[r²SCAN+rVV10] KTlGa2Te3 (space group P2/m): mean atomic volume = 33.5 Å³/atom
[r²SCAN] ordered Sr2CuW0.5Mo0.5O6 (space group P4/m), T/K = 300: κL = 2.3 W m⁻¹ K⁻¹, lattice contribution to thermal conductivity in the isotopically pure limit = 2.3 W m⁻¹ K⁻¹, lattice thermal conductivity at a grain size of 100 nm = 2.0 W m⁻¹ K⁻¹, lattice component of thermal diffusivity = 0.85 mm²/s, constant-volume heat capacity = 2.71 MJ/(m³ K), heat-capacity-weighted mean anharmonic linewidth relative to frequency (%) = 4.8